First-principles data

r²SCAN run on Br6Cs2NaY in Fm-3m, cubic, at the lattice parameters of Cs2NaYCl6 finished: computed E_g (direct) = 4.664 eV